DFT results

- ReAgO2F4 [P-42_1m, #113]: r²SCAN+rVV10 formation enthalpy -1.92 eV atom⁻¹
- Mn2SmBaO6 [Imm2, #44]: r²SCAN V/N 11.7 Å³ per atom
- BiCsO3 [R-3, #148]: r²SCAN V/N 20.2 Å³ per atom
- Hg3SiF6 [R-3, #148]: optB86b-vdW calculated VBM–CBM gap 2.21 eV
- CaCu5-type Cu5La: PET-OMAD-S (machine-learned potential) bulk modulus B 99 GPa
- CaCu5 [P6/mmm]: LDA density of states N(E) averaged over approximately EF ± 0.2 eV 0.437 states/eV per atom
- hcp Zn, at a pressure of 5 GPa: PBEsol a-axis lattice constant 2.576 Å, c-axis lattice parameter 4.683 Å, theoretical density 8.066 g/cm^3, average distance from each atom to its closest neighbor 2.576 Å, min. Zn–1NN distance 2.576 Å, longest Zn–neighbour distance in the first coordination sphere 2.774 Å [measured: Zn (hcp, P63/mmc) at ambient pressure: a = 2.664, c = 4.944 Å, density = 7133 kg/m³ (298 K)]
- zincblende GaAs, at a pressure of 6 GPa: GW (G0W0 from LDA) calculated VBM–CBM gap 1.64 eV [measured: GaAs (ZnS type, F-43m) at ambient pressure: band gap = 1.35 eV (298 K)]
- zinc-blende ZnSe [F-43m], +2.4% biaxial strain in the (001) plane: PBE lowest optical phonon frequency at Γ (imaginary shown as negative) 202.8 cm-1
- AlInPAs [P3m1, #156], +2.4% (0001) biaxial strain: HSE06@PBE calculated lowest direct band-gap energy E_dir 1.740 eV
- RhCuSe2 [R3m, #160]: r²SCAN theoretical density 7.19 g/cm^3, energy relative to competing phases 73 meV atom⁻¹, cohesion energy 3.95 eV atom⁻¹, N(EF) 0.16 per eV per atom
- TiScLiO4 [Pmc2_1, #26]: r²SCAN theoretical density 3.63 g/cm^3, cohesion energy 6.38 eV atom⁻¹
- MoSe2, ultrathin sheet, -1.2% in-plane uniaxial strain perpendicular to the shortest lattice vector: GFN1-xTB (tight binding) (remark: doubtful) hole effective mass (harmonic mean over directions) 1.110 m0
- LiRaCl3 [P4/mbm]: r²SCAN theoretical density 4.64 g/cm^3, cohesion energy 3.94 eV atom⁻¹
- Si: silicon with 1 Cu and 2 H added, and 1 Si removed, in charge state −1, structure 759f85: PBEsol energy relative to the starting structure 0.01 eV
- GaTi [Pm-3m, #221]: PBEsol (remark: doubtful: the cell is unstable against strain in DFT) C11 30.55 GPa, C12 167.2 GPa, C44 37.79 GPa
- tetragonal TiPbO3 [P4mm, #99], at a pressure of 15 GPa: GLLB-SC calculated lowest direct band-gap energy E_dir 2.959 eV
- Zn2MgP2 [P4_2/nmc, #137]: LAK formation enthalpy -0.49 eV atom⁻¹
- As3SeCl [P31m, #157]: r²SCAN+rVV10 theoretical density 4.12 g/cm^3, energy relative to competing phases 28 meV atom⁻¹, cohesion energy 2.90 eV atom⁻¹
- Mo2SSeTe2 [P3m1], neutral Se-on-Te antisite (site 1 of 2), 24-atom cell, from the pure elements: optB88-vdW (remark: doubtful: it includes the strain energy of another functional's geometry) defect formation enthalpy ΔHf -1.09 eV
- Tl2ZrB2O6 [P6_3, #173]: r²SCAN+rVV10 net magnetization 0.00 μ_B/atom
- LaB6 [Pm-3m]: PBE density of states N(E) averaged over approximately EF ± 0.2 eV 0.131 states/eV per atom
- Al2ZnZr [I4/mmm, #139]: r²SCAN formation enthalpy -0.44 eV atom⁻¹
- PbB6 [Pm-3m]: r²SCAN shear modulus μ 94 GPa, Young modulus 234 GPa